Simulation summary

NiTm2BaO5 in Immm, #71 by r2SCAN, with a whole hole -> cross-section σ at the first oxygen K-edge NEXAFS peak with a full 1s hole 1.112 Mb, energy of the first absorption maximum at the oxygen K edge in the full-core-hole (FCH) approximation 536.11 eV, O K-edge energy at the first inflection point (full core hole) 530.5 eV, O K-edge XAS energy at maximum intensity, E_max (FCH) 536.1 eV